Simulation summary

With MACE-MPA-0 (machine-learned potential), we obtain for Au8Hf (No. 139) a cell volume V (Z = 2) of 328.6 Å³ and a volume per atom of 18.26 Å³. With PBE, we obtain for AlIr2Ti (No. 123) a cell volume V (Z = 1) of 58.14 Å³. With PBE+U, we obtain for Hf2Ni2BaO8 (No. 148) a cell volume V (hexagonal axes) of 592.4 Å³, a number of atoms in the cell of 39 and a volume per atom of 15.19 Å³. Calculations on HfZrS3Te (P3m1) with r²SCAN+rVV10 yield a cell volume V of 147.3 Å³, a number of formula units Z of 1 and a volume per atom of 24.54 Å³. Calculations on Al2Co (No. 139) with SCAN (remark: doubtful: a missing or small moment may come from starting with too little spin, or none) yield a cell volume V of 74.78 Å³ and a number of formula units Z of 2. With r2SCAN, we obtain for SnTe (No. 131) a cell volume V of 148.8 Å³ and a number of formula units Z of 2. With LDA, we obtain for kappa-AlCo3C (No. 221) a cell volume V of 48.89 Å³, a number of atoms in the cell of 5 and a volume per atom of 9.779 Å³. With PBEsol, we obtain for C15 Ni2Hf a cell volume V (24 atoms) of 317.9 Å³. With r2SCAN, we obtain for ScVSi (P-62m) a cell volume V (Z = 3) of 150.4 Å³. With r²SCAN+D3(BJ), we obtain for NbCl5 (I4/m) a cell volume V of 314.6 Å³ and a number of formula units Z of 2. With r2SCAN, we obtain for NaO4 (No. 127) a cell volume V of 127.9 Å³, a number of formula units Z of 2 and a volume per atom of 12.79 Å³. Calculations on WRh2O6 (No. 136) with r2SCAN yield a cell volume V (Z = 2) of 194.0 Å³. Calculations on NiAs-type TiSb with r²SCAN+rVV10 yield a cell volume V (4 atoms) of 87.16 Å³. Calculations on AlCu2Ni (No. 10) with PBEsol yield a cell volume V (Z = 1) of 46.70 Å³. With MACE-MPA-0 (machine-learned potential), we obtain for Ga4Al3P6As (No. 160) a cell volume V (hexagonal axes, 42 atoms) of 889.3 Å³. With r²SCAN+U, we obtain for CoGeO3 (No. 163) a cell volume V of 200.2 Å³, a number of formula units Z of 4 and a volume per atom of 10.01 Å³. With PET-OMat-S (machine-learned potential), we obtain for M-type LuTaO4 (C2/c) a cell volume V of 287.6 Å³, a number of atoms in the cell of 24 and a volume per atom of 11.98 Å³. With PBE+D3(BJ), we obtain for VScO2Se2 (No. 187) a cell volume V of 88.14 Å³ and a number of atoms in the cell of 6. With r2SCAN, we obtain for SnNi2Ag (No. 225) a cell volume V of 229.9 Å³ and a number of formula units Z of 4. With r²SCAN+rVV10, we obtain for Tl3Ce2BiS6 (C2/m) a cell volume V (Z = 2) of 664.1 Å³. Calculations on AlGa2P3 (No. 156) with PBE yield a cell volume V (6 atoms) of 125.1 Å³ and a volume per atom of 20.85 Å³. With r2SCAN, we obtain for Sc4Sb2PSe (No. 123) a cell volume V of 180.8 Å³ and a number of formula units Z of 1. Calculations on InAlGa2As3Sb (No. 8) with PET-MAD-S 1.6 (machine-learned potential) yield a cell volume V of 411.1 Å³ and a number of formula units Z of 2. With PBEsol, we obtain for BiLa6O12 (No. 148) a cell volume V (hexagonal axes, Z = 3) of 923.2 Å³.